* lanthanum oxysulphate (La2O2(SO4)) in C2/c, neutral S-site vacancy (VS), S-rich growth conditions: DFT (r2SCAN) formation energy E_f 9.0 eV
* TaWS2Se2 in R3m, neutral W-site vacancy (VW), relative to the pure elements, supercell of 24 atoms: rVV10 formation energy E_f 4.4 eV
* Ti2Co3Al3 in P4mm, neutral Al vacancy (12-fold site), 32-atom cell, from the pure elements: r2SCAN+rVV10 formation energy E_f 2.3 eV
* In4AlP4Sb in Cm, neutral In-site vacancy (VIn) (site 1 of 4), relative to the pure elements, supercell of 30 atoms: r2SCAN+D3(BJ) (remark: doubtful: it includes the strain energy of another functional's geometry) formation energy E_f 4.4 eV
* Fe3CoSi4 in R3, neutral Si-on-Co antisite, 32-atom cell, from the pure elements: DFT-PBEsol formation energy E_f 1.7 eV
* HgZn2SSe2 in P3m1, neutral Hg-on-Zn antisite (next to 3 S and 1 Se), 24-atom cell, from the pure elements: vdW-DF3-opt2 (remark: doubtful: it includes the strain energy of another functional's geometry) formation energy E_f 1.0 eV
* Ga3AlP2As2 in Pm, neutral interstitial Li (Li_i), relative to the pure elements, supercell of 32 atoms: hybrid DFT (HSE06) (remark: doubtful: it includes the strain energy of another functional's geometry) formation energy E_f 0.9 eV
* ordered Sn0.375Si0.125Ge0.5 in Amm2, neutral Ge-on-Si antisite defect (GeSi), relative to the pure elements, supercell of 32 atoms: MACE-MPA-0 (machine-learned potential) formation energy E_f -0.1 eV